Calculated properties

[r2SCAN meta-GGA] tetragonal TiNb₂B₂ [P4/mbm]: SC gap = 0.10 meV, London penetration depth λ_L = 53 nm, coherence length ξ = 560 nm, phonon-enhanced Sommerfeld coefficient = 10 mJ/(K² mol of formula units), total DOS at the Fermi level (both spins) = 0.61 per eV per atom, ω_p = 4.5 eV
[r2SCAN meta-GGA] tetragonal NiGa₂ [I4/mmm]: SC gap = 0.036 meV, London penetration depth λ_L = 35 nm, coherence length ξ = 3600 nm, phonon-enhanced Sommerfeld coefficient = 3.4 mJ/(K² mol of formula units), total DOS at the Fermi level (both spins) = 0.35 per eV per atom, ω_p = 6.7 eV
[PBEsol + SOC] tetragonal Ta₄N₅ [I4/m]: SC gap = 0.82 meV, relative spread of SC gap values = 45 %, London penetration depth λ_L = 47 nm, coherence length ξ = 130 nm, phonon-enhanced Sommerfeld coefficient = 6.0 mJ/(K² mol of formula units), total DOS at the Fermi level (both spins) = 0.17 per eV per atom
[r2SCAN meta-GGA] rhombohedral Zr₆ON [R3̄]: SC gap = 0.017 meV, London penetration depth λ_L = 90 nm, coherence length ξ = 2700 nm, phonon-enhanced Sommerfeld coefficient = 14 mJ/(K² mol of formula units), total DOS at the Fermi level (both spins) = 0.54 per eV per atom, ω_p = 2.5 eV